Simulation summary

[r2SCAN+rVV10] LaSbTe (space group P4/nmm): cell volume V (Z = 2) = 186.3 Å³, volume per atom = 31.05 Å³